Computed values

| Formula | Space group | experimental value | Theory | Remark | Total magnetic moment per atom [μB/atom] |
|---|---|---|---|---|---|
| AgAuSe | Cmme | - | HSE | - | 0.00 |
| NbCo2Rh5 intermetallic | P4/mmm | - | r²SCAN | - | 0.00 |
| sodium zinc hydride Na3ZnH5 | I4/mcm | - | r²SCAN | - | 0.00 |
| CaAg3(CN)5 | Pm | - | r²SCAN | - | 0.00 |
| Li2MnTeO6 | P-31c | - | r²SCAN | - | 0.00 |
| SnAs2S | Pmn21 | - | rev-vdW-DF2 | - | 0.00 |
| ScZrNi2Pb2 intermetallic | I-42d | - | r²SCAN | - | 0.00 |
| YCuSn intermetallic | P63mc | - | r²SCAN | - | 0.00 |
| Mn2VGa intermetallic | Fm-3m | saturation moment per atom = 0.47 μB (L21, at 4.2 or 5 K) | r²SCAN | - | 1.11 |
| vanadium selenide VSe | P63/mmc | - | LDA | not the ground state | 0.86 |
| lithium iron oxide Li5Fe3O8 | P2/m | - | PBE+U | - | 0.00 |
| thorium palladium platinum germanide ThPdPtGe2 | P4/nmm | - | GGA-PBE | - | 0.00 |